Calculated properties

| formula | symmetry | case | functional | remark | only stable charge [e] |
|---|---|---|---|---|---|
| zincite (ZnO) | - | Mg(Zn)-Li(i) complex | HSE06 | shallow levels aren't counted | 1 |
| CuAu-I ordered InGaAs2 | - | Si(In)-Si(In) complex, atomically ordered alloy | HSE06 | shallow levels aren't counted | 2 |
| diamond cubic Si | No. 227 | Li(i)-O(i) complex | HSE06 | shallow levels aren't counted | 1 |